{"compound": "MoPt3", "space_group": "I4/mmm", "method": "hybrid DFT (HSE06)", "formation enthalpy [eV per atom]": -0.31}
{"compound": "ScZrGa2", "space_group": "Amm2", "method": "DFT (r2SCAN)", "number of 4p electrons per gallium atom in filled states": 2.5, "band center ε_4p − EF of occupied Ga states [eV]": -2.25}
{"compound": "RbMgLiTe2", "space_group": "I-4m2", "method": "DFT-PBEsol", "crystal density [g/cc]": 3.965, "average nearest-neighbor distance [Å]": 3.014, "a [Å]": 4.548, "c [Å]": 15.06, "average Li-site bond length (8 nearest neighbors) [Å]": 3.009}
{"compound": "Ag3PTe4", "space_group": "P-43m", "method": "MACE-MPA-0 (machine-learned potential)", "lowest optical-branch frequency at the BZ center (negative for an imaginary mode) [cm^-1]": 29.21}
{"compound": "AgCuAl2S4", "space_group": "I-4", "method": "hybrid DFT (HSE06)", "formation enthalpy [eV per atom]": -0.94}
{"compound": "Zr2IrAs", "space_group": "P21/m", "method": "DFT (r2SCAN)", "average interband ε₂ between 800 and 2500 nm": 25}
{"compound": "ScZr", "space_group": "Cmcm", "method": "DFT (r2SCAN)", "density of states at the Fermi energy [per eV per atom]": 0.91}
{"compound": "Ti2Nb4Zn3C3", "space_group": "C2/c", "method": "DFT (r2SCAN)", "ρλ figure of merit along the worst transport axis [×10⁻¹⁶ Ω m²]": 26.2}